Computed values

Formula	Space group	Method	Result
Ca3Y	No. 129	r2SCAN	unit cell volume 323.0 Å³; number of formula units Z 2
AsIn4Sb3	No. 115	PET-OMAD-S (machine-learned potential)	unit cell volume (8 atoms) 263.5 Å³
Mg3S5Zn2	No. 119	PBEsol	unit cell volume 423.4 Å³; number of atoms in the cell 20
Mg3O4Zn	No. 187	PBEsol	unit cell volume 88.97 Å³; number of formula units Z 1